Compound; Symmetry; System; Functional; Remark; Result
Sr2CuO2I2; I4/mmm; -; r²SCAN+rVV10; -; "vibrational Helmholtz free energy at 50 K 34 meV atom⁻¹; vibrational Helmholtz free energy at 100 K 30 meV atom⁻¹; vibrational Helmholtz free energy at 200 K 10 meV atom⁻¹; vibrational Helmholtz free energy at 298 K -20 meV atom⁻¹; vibrational Helmholtz free energy at 600 K -155 meV atom⁻¹; vibrational Helmholtz free energy at 1000 K -392 meV atom⁻¹"
trigonal Gd2PbBr2; P-3m1; -; r²SCAN+rVV10; -; Weiss constant θ -99 K
monoclinic ZnHgSe2; Pm; -; GGA-PBEsol; -; "D_calc 6.897 g cm⁻³; mean NN distance 2.506 Å"
rhombohedral NaSr3Be3B3O9F4; R3m; -; r²SCAN; -; "Sr quadrupolar coupling constant C_Q (absolute value) 16.3 MHz; highest NQR transition frequency for Sr 2.63 MHz; EFG V_zz (Be) 0.77 ×10²¹ V/m²; asymmetry parameter of the electric field gradient at Be 0.01; Be quadrupolar coupling constant C_Q (absolute value) 0.991 MHz; highest NQR transition frequency for Be 0.496 MHz"
orthorhombic CuBiSrS3; Cmcm; -; r²SCAN shifted to the HSE06 gap; -; "RI (long-wavelength limit) 2.81; high-frequency dielectric constant ε_∞ 7.87; refractive index at a wavelength of 589 nm 3.10; long-wavelength birefringence 0.171; birefringence at a wavelength of 589 nm 0.317; direct optical absorption onset E_onset at 1 μm⁻¹ 2.51 eV"
LaPdSb; P63/mmc; (10-10) surface, ending in half a plane of La over PdSb; r²SCAN+rVV10; -; mean in-plane tensile surface stress -0.4 N/m
Cu2Al2Se3S; C2; -; r²SCAN; signs depend on the cell's orientation; "lattice contribution to the linear electro-optic coefficient r63 -0.40 pm/V; lattice contribution to the linear electro-optic coefficient r52 -0.35 pm/V; lattice contribution to the linear electro-optic coefficient r43 -0.44 pm/V; lattice contribution to the linear electro-optic coefficient r41 -0.26 pm/V; lattice contribution to the linear electro-optic coefficient r12 0.60 pm/V; lattice contribution to the linear electro-optic coefficient r32 -0.37 pm/V"
monoclinic NaInCr2O8·2H2O; C2/m; electrons; r²SCAN + spin-orbit coupling; -; "S at carrier concentration 1e+18 cm⁻³ and T = 600 K -800 μV/K; S at carrier concentration 1e+19 cm⁻³ and T = 600 K -602 μV/K; S at carrier concentration 1e+20 cm⁻³ and T = 600 K -404 μV/K; S at carrier concentration 1e+21 cm⁻³ and T = 600 K -204 μV/K"
fluorite-type CoSi2; Fm-3m; dilute Bi solute; r²SCAN; it replaces Si; "dissolution energy at saturation 3.19 eV; ΔV 14.6 Å³ per solute atom"
monoclinic SnTiZr2O8; P2; -; r²SCAN; -; "convex hull distance ΔE_hull 52 meV atom⁻¹; cohesive energy (E_coh) 6.62 eV per atom; D_calc 5.60 g cm⁻³; formation energy per atom including spin-orbit coupling -3.116 eV per atom"
melt-quenched amorphous Si0.83Ta0.17O1.73N0.24; -; -; HSE; a learned potential made the glass; calculated bandgap with tail states 3.810 eV
rhombohedral In3FeCaO4; R-3m; -; r²SCAN; -; calculated minimum vertical gap between the valence and conduction bands 0.38 eV
monoclinic RuCaF5; C2/c; -; r²SCAN; -; "convex hull distance ΔE_hull 35 meV atom⁻¹; cohesive energy (E_coh) 4.68 eV per atom; D_calc 3.73 g cm⁻³"
tetragonal ZnZrMg; P4/nmm; -; HISS; -; min. optical phonon freq. at Γ (imag. as negative) 89.68 cm⁻¹
monoclinic CeNa2Cs2Se4; C2/m; -; r²SCAN+rVV10 shifted to the HSE06 gap; -; "calculated onset–gap separation (E_onset − E_gap) 0.39 eV; direct optical absorption onset E_onset at 10 μm⁻¹ 2.36 eV; direct absorption coefficient at 589 nm 2.0 per μm; ideal PCE at 0.5 μm absorber thickness (direct transitions only) 16.4 %"
TaWS3Te; P3m1; -; rVV10; -; min. optical phonon freq. at Γ (imag. as negative) 21.67 cm⁻¹
ilmenite-type MgGeO3; -; holes; r²SCAN + spin-orbit coupling; -; "S at carrier concentration 1e+18 cm⁻³ and T = 600 K 869 μV/K; S at carrier concentration 1e+19 cm⁻³ and T = 600 K 671 μV/K; S at carrier concentration 1e+20 cm⁻³ and T = 600 K 473 μV/K; S at carrier concentration 1e+21 cm⁻³ and T = 600 K 278 μV/K"
Dy2Co3Si5; C2/c; -; r²SCAN; -; "C11 290 GPa; C12 114 GPa; C13 69.9 GPa; C22 258 GPa; C23 91.2 GPa; C33 263 GPa"
tetragonal VCuAg2Te4; P-42m; -; r²SCAN+rVV10; -; "basal-plane hole effective mass 0.40 mₑ; effective mass of holes in the c direction 3.3 mₑ"
orthorhombic Ga5P3Te3; Pmm2; -; r²SCAN+rVV10; -; "mean phonon frequency ⟨ω⟩ for Ga atoms 171 cm⁻¹; mean phonon frequency ⟨ω⟩ for P atoms 306 cm⁻¹; mean phonon frequency ⟨ω⟩ for Te atoms 111 cm⁻¹"
cubic Pd7La; Fm-3m; Zr_La center, 1 in every 4 substituted; HSE; -; ΔE_sub -0.3 eV
monoclinic GaInAu6Sr2; C2/m; -; r²SCAN; -; ρλ figure of merit along the worst transport axis 36.6 ×10⁻¹⁶ Ω m²
orthorhombic InAg2Ac2; Cmmm; -; r²SCAN; -; "real permittivity ε′ at 633 nm -2.9; absorptive part ε_2 of the complex permittivity for 633 nm light 16"
tetragonal NiLaC; P4_2/mmc; -; r²SCAN; -; "bare conduction-electron plasma energy E_p 3.43 eV; minimum unscreened plasma energy over polarizations 1.53 eV; lowest plasmon energy 12.87 eV; solar-weighted absorptance of an optically thick sample 51 %; visible transmittance T_vis at a film thickness of 10 nm 32 %; width of the hyperbolic region 0.21 eV"
monoclinic BiHg3I3; Pm; uniaxial [010] strain of -4.5%, laterally clamped; LDA (VWN); -; calculated band gap 0.0 eV
orthorhombic Ti4Hg2LaNaO12; Imm2; -; r²SCANh; -; "high-frequency dielectric constant ε_∞ 5.83; wavenumber of the lowest optical phonon at the Γ point 36 cm⁻¹; highest Γ-point phonon frequency including LO–TO splitting 804 cm⁻¹"
orthorhombic Pd2MgCa2; Immm; -; r²SCAN; -; "EFG V_zz (Ca) -1.84 ×10²¹ V/m²; asymmetry parameter of the electric field gradient at Ca 0.95; Ca quadrupolar coupling constant C_Q (absolute value) 1.82 MHz; highest NQR transition frequency for Ca 0.352 MHz; EFG V_zz (Mg) 2.27 ×10²¹ V/m²; asymmetry parameter of the electric field gradient at Mg 0.81"
AgInSn2Br6; R3; -; r²SCAN+rVV10; -; "basal-plane hole effective mass 0.52 mₑ; effective mass of holes in the c direction 0.45 mₑ"
LaRhGe; P21/c; -; r²SCAN; -; "bare conduction-electron plasma energy E_p 2.70 eV; minimum unscreened plasma energy over polarizations 2.26 eV; lowest plasmon energy 13.45 eV; localized surface plasmon resonance quality factor −ε_1/ε_2 at 633 nm 0.15; solar-weighted absorptance of an optically thick sample 44 %; visible transmittance T_vis at a film thickness of 10 nm 29 %"
MgZn2-type Os2Er (10-11) surface; -; terminated by a half layer of Os, with ErOs beneath; r²SCAN; -; surface energy γ 2.4 J m⁻²
AgInTeS; Cc; -; r²SCAN+rVV10; -; "band center ε_5s − E_VBM of occupied Te states -11.05 eV; Te 5p orbital occupancy per atom 4.5; band center ε_5p − E_VBM of occupied Te states -2.41 eV; S 3p orbital occupancy per atom 4.8; band center ε_3p − E_VBM of occupied S states -3.35 eV"
orthorhombic Mo2GdCsO8; Pccm; -; r²SCAN; -; formation energy -2.6 eV per atom